Computed values

Compound & Space group & Functional & Result \\
\hline
WCo2Ni & I-4m2 & r²SCAN & cell volume V 93.54 Å³; number of formula units Z 2; volume per atom 11.69 Å³ \\
LaNi2In & R-3m & PBEsol & cell volume V (hexagonal axes, Z = 3) 232.7 Å³ \\
C10H6Br2AgI4N2 & P-1 & rVV10 & cell volume V 451.3 Å³; number of formula units Z 1; volume per atom 18.05 Å³ \\
SrNiCu2 & R3m & r²SCAN & cell volume V (hexagonal axes) 229.2 Å³; number of formula units Z 3 \\
CaScAgAu & F-43m & r²SCAN & cell volume V 342.7 Å³; number of formula units Z 4 \\
K3YI6 & R-3 & PET-OMat-S (machine-learned potential) & cell volume V (hexagonal axes, 30 atoms) 1490 Å³ \\
ReMnSi & P-3m1 & r²SCAN & cell volume V 77.94 Å³; number of formula units Z 2 \\
Ca8La8Co7CrNb8O48 & P1 & r²SCAN+U & cell volume V 995.2 Å³; number of formula units Z 1 \\